DFT results

When the hafnium aluminum boride HfAlB4 in P6/mmm is calculated with DFT-r2SCAN, the color coordinate L* is 71, the a* value is 3, the CIELAB yellow-blue coordinate b* is 3 and the chroma (C*_ab) is 4.
We ran r²SCAN+rVV10 with HSE06 band edges on a V_Sb center in barium silver antimonide Ba2AgSb in Fm-3m (in the growth limit that most favours this defect) and found that its E_f(q = +1, E_F = E_VBM) is 0.74 eV and its E_f(q = 0, E_F = E_VBM) is 1.22 eV.
When monolayer WSTe stacked on monolayer HfSe2 is calculated with r²SCAN+rVV10 (remark: unreliable, as it has next to no gap), the interlayer binding energy is 16.4 meV/Å^2 and the interface spacing is 3.68 Å.
We ran DFT-r2SCAN on the chromium cobalt silicide CrCoSi2 in P21 and found that its B is 195 GPa.